Q: What does r2SCAN give for cubic Ni4Si3 (I-43d, no. 220)?
A: The net magnetic moment is 0.00 μB per formula unit.

Task: estimate the r2SCAN+U result for NiSnSi2O6 (C2/c).
Answer: magnetic moment 0.00 μB/formula unit